Computed values

Crystal  Space group  Functional  Result
Ir7Sc4Ge6  Im-3m  r²SCAN  ρph(300 K) along the best-conducting direction (r2SCAN) 54.55 μΩ cm
VTiB2  Amm2  r²SCAN  ρph(300 K) along the best-conducting direction (r2SCAN) 8.08 μΩ cm; resistivity anisotropy ρ_max/ρ_min (r2SCAN) 2.72; phonon-limited resistivity at 77 K from the Ziman formula (r2SCAN) 0.51 μΩ cm; r2SCAN relative temperature coefficient of the electron-phonon resistivity, d(ln ρ)/dT, at 300 K 0.498 % per K; Drude mean free time of electrons at 300 K from the r2SCAN functional 17.3 fs; ħω_p (r²SCAN) 4.52 eV